Formula & Method & Remark & Allen-Feldman thermal conductivity at 300 K [W/(m K)] & Thermal diffusivity at 300 K [mm²/s] \\
\hline
amorphous Si45H39C16 at 2.186 g/cm³ & r2SCAN+rVV10 & a learned potential made the glass; the alloy has partly unmixed; this method failed its lab check; its conductivities tend to be low & 0.583 & 0.302 \\
amorphous Zr87Y13 oxide & r2SCAN+rVV10 & a learned potential made the glass; this method failed its lab check; its conductivities tend to be low & 1.07 & 0.416 \\
amorphous aluminum silicon oxynitride (Al$_{0.7}$Si$_{0.3}$O$_{1.1}$N$_{0.367}$) & r2SCAN+rVV10 & a learned potential made the glass; this method failed its lab check; its conductivities tend to be low & 1.32 & 0.581 \\
amorphous Al52Hf32Si16 oxynitride with 10% N & r2SCAN+rVV10 & a learned potential made the glass; this method failed its lab check; its conductivities tend to be low & 0.895 & 0.375 \\
amorphous hafnium lanthanum aluminum oxynitride (Hf$_{0.5}$La$_{0.39}$Al$_{0.11}$O$_{1.43}$N$_{0.214}$) & r2SCAN+rVV10 & a learned potential made the glass; this method failed its lab check; its conductivities tend to be low & 0.753 & 0.330 \\